{"formula": "Br₆CdSn", "sg": "#148", "xc": "BEEF-vdW", "bulk modulus [GPa]": 19}